Calculated properties

Within PBE+D3(BJ), AlBP2 in Imm2 is found to have a unit cell volume (32 atoms) of 565.1 Å³ and a volume per atom of 17.66 Å³.
Within hybrid DFT (HSE06), MgCdSn2P2As2 in P1 is found to have a unit cell volume of 212.4 Å³ and a number of atoms in the cell of 8.
Within DFT (r2SCAN), PdPt3Ag2S6 in C2/m is found to have a unit cell volume of 448.6 Å³ and a number of atoms in the cell of 24.
La4MnOS6 in P63mc was studied in PET-OMat-S (machine-learned potential) (remark: not the ground state), where its unit cell volume equals 538.2 Å³ and its number of formula units Z equals 2.